1. Pd (palladium) (space group No. 166): r²SCAN ρ(300 K) 16.9 micro-ohm cm; vs lab value: Pd (Fm-3m): resistivity = 10.8 μΩ cm (293 K)
2. Mo₂CoP (space group No. 38), constrained to the Ta₂CoP lattice: PBEsol (remark: doubtful) ρ(300 K) 126.1 micro-ohm cm